DFT results

[PET-OMat-S (machine-learned potential)] Ti2Ge (space group I4/mmm, tetragonal): volume of the unit cell = 195.5 Å³, number of formula units Z = 4
[DFT (LDA)] RbMnSb (space group P4/nmm, tetragonal) (remark: not the ground state): unit cell volume = 174.6 Å³, number of atoms in the cell = 6, volume per atom = 29.10 Å³
[HISS] Cu2HgPbSe4 (space group I-42m, tetragonal): unit cell volume (16 atoms) = 402.7 Å³
[DFT (r2SCAN)] titanium monosulfide (space group P-6m2, hexagonal): volume of the conventional unit cell (Z = 1) = 29.70 Å³
[PET-OMat-S (machine-learned potential)] Sr2Pd3ZnGa4 (space group P-4m2, tetragonal): cell volume (10 atoms) = 207.0 Å³, volume per atom = 20.70 Å³
[DFT (r2SCAN)] KNaLiP7 (space group P-1, triclinic): cell volume (Z = 2) = 488.2 Å³
[DFT (PBEsol)] Nb2Ru7 (space group C2/m, monoclinic) (remark: doubtful: it relaxed to a cell whose proportions differ from the given one's by over 8%): volume of the unit cell (18 atoms) = 263.2 Å³
[DFT (PBEsol)] V2Fe3NiZn6 (space group I4mm, tetragonal) (remark: doubtful): volume of the unit cell = 296.3 Å³, number of atoms in the cell = 24, volume per atom = 12.35 Å³
[PET-OMAD-S (machine-learned potential)] Ga7P3As4 (space group R3m, rhombohedral): unit cell volume (hexagonal axes, 42 atoms) = 905.3 Å³
[OFR2] ZrZnSi (space group P-6m2, hexagonal): volume of the unit cell (3 atoms) = 49.01 Å³, volume per atom = 16.34 Å³
[Stillinger-Weber (force field)] wurtzite cadmium selenide: cell volume V = 110.7 Å³, number of formula units Z = 2
[DFT (PBEsol)] Mg2Ir3Ga (space group R-3m, rhombohedral): volume of the unit cell (hexagonal axes) = 287.7 Å³, number of formula units Z = 3
[DFT (PBE)] ordered InAs0.5Sb0.5 (space group P3m1, trigonal): volume of the unit cell (4 atoms) = 130.8 Å³
[DFT (LDA)] MgIn2SiO6 (space group I4/m, tetragonal): unit cell volume (Z = 2) = 194.4 Å³
[MACE-MPA-0 (machine-learned potential)] PdNi3 (space group Pmmm, orthorhombic): unit cell volume (4 atoms) = 48.55 Å³
[DFT (PBE)] chalcopyrite copper gallium diselenide (space group I-42d, tetragonal): volume of the conventional unit cell (16 atoms) = 362.2 Å³, volume per atom = 22.64 Å³
[DFT (r2SCAN)] K2NaIF2 (space group P4/mmm, tetragonal): volume of the unit cell (6 atoms) = 138.8 Å³
[revPBE] β-NaFeO2-type zinc germanium nitride: unit-cell volume (16 atoms) = 191.2 Å³
[DFT (r2SCAN)] Ag3SO3F3 (space group R3): unit cell volume (hexagonal axes, Z = 3) = 494.1 Å³, volume per atom = 16.47 Å³
[PET-OMat-S (machine-learned potential)] Rh4NiMn5 (space group P3m1, trigonal): unit cell volume (10 atoms) = 120.9 Å³
[HSE06+D3] Pb4SnTeS4 (space group R3m): cell volume V (hexagonal axes) = 787.8 Å³, number of formula units Z = 3
[DFT (LDA)] ordered Sn0.5Si1.5GeC (space group P3m1, trigonal): volume of the unit cell = 133.8 Å³, number of atoms in the cell = 8
[DFT (PBEsol)] CoCu2Pt2Pd4 (space group Imm2, orthorhombic): unit-cell volume = 245.7 Å³, number of atoms in the cell = 18, volume per atom = 13.65 Å³
[DFT (r2SCAN)] KTa(BO3)2 (space group R-3, rhombohedral): conventional cell volume (hexagonal axes) = 375.9 Å³, number of formula units Z = 3, volume per atom = 12.53 Å³
[r2SCAN+rVV10] h-boron nitride: volume of the unit cell (4 atoms) = 35.04 Å³
[DFT (r2SCAN)] Fe2CoPt4Cu (space group P4mm): cell volume V (Z = 1) = 109.2 Å³
[N12] Ca8Zn3Ag (space group P422): unit cell volume = 364.0 Å³, number of atoms in the cell = 12
[PET-OMAD-S (machine-learned potential)] Li3In2 (space group R-3m, rhombohedral): unit cell volume (hexagonal axes, Z = 3) = 276.3 Å³
[r2SCAN+U] Cs3FeO4 (space group Imm2, orthorhombic): unit cell volume = 373.4 Å³, number of formula units Z = 2
[SevenNet-0 (machine-learned potential)] HfMoO4 (space group P2_1/c, monoclinic): cell volume V (Z = 2) = 150.4 Å³, volume per atom = 12.53 Å³
[PET-OMat-S (machine-learned potential)] BaZn2Si (space group P6_3/mmc, hexagonal): conventional cell volume = 193.6 Å³, number of atoms in the cell = 8, volume per atom = 24.21 Å³
[TM] ScAsO3 (space group R3m, rhombohedral): cell volume (hexagonal axes, Z = 3) = 218.2 Å³, volume per atom = 14.55 Å³